Computed values

According to r2SCAN, ZrTi3Sb2As2 (space group P3m1) has an average volume per atom of 19.9 Å³/atom.